First-principles data

Crystal; Symmetry; Case; Functional; Remark; Result
BaInBi2; P4/mmm, no. 123; -; r2SCAN+rVV10; -; incompressibility 40 GPa
CaRhGa3; I4mm; -; DFT (r2SCAN); metallic, and in good metals electrons carry most of the heat; "κe (Wiedemann–Franz, 300 K) 26 W/mK; B/G 3.10; longitudinal sound velocity 4.28 km s⁻¹; shear sound velocity 2.03 km s⁻¹; mean sound speed 2.29 km s⁻¹; Debye temperature 255 K; minimum lattice thermal conductivity 0.65 W/mK"
ZnHfRuO6; P-42_1m, no. 113; -; DFT (r2SCAN); -; formation energy per atom -1.95 eV/atom
Ca2MgBi2; P2_1/c, no. 14; -; r2SCAN+rVV10; -; "ΔE_hull 26 meV/atom; atomization energy per atom 3.14 eV/atom; density 5.56 g/cm^3; formation energy per atom including spin-orbit coupling -0.846 eV/atom"
Hf2Se3; Cc; -; DFT (r2SCAN); -; D(EF) with spin-orbit interaction 0.44 per eV per atom
Li6OTe2; Fm-3m, no. 225; -; DD-RSH-CAM; -; calculated Eg^dir 2.546 eV
Ge in place of Si at the interface of ZrSi(001) on Si(111); -; 0.49×10¹⁴ per cm²; DFT (r2SCAN); "the contact is strongly strained; an idealized interface; this method failed its lab check"; "E_seg (from bulk Si) -0.13 eV; interfacial segregation energy relative to bulk ZrSi -0.39 eV"
CdHg2Zn2S5; R3m, no. 160; -; Stillinger-Weber (force field); -; lowest zone-center optical phonon frequency (negative if imaginary) 38.79 cm⁻¹
Ca2PdAuAl4; Amm2, no. 38; -; DFT (r2SCAN); -; "width of the photon-energy range with hyperbolic dispersion 0.00 eV; mean interband ε″ (800–2500 nm) 27"
Ca4RhAu2; R-3m, no. 166; -; DFT (r2SCAN); -; D(EF) with spin-orbit interaction 0.41 per eV per atom
CsGeI3; R3m; -; DFT (r2SCAN); -; "no 2.617; refractive index nc (E ∥ c) 2.596"
C3H3BrN2O3; P2_1/m, no. 11; -; rVV10; -; incompressibility 14 GPa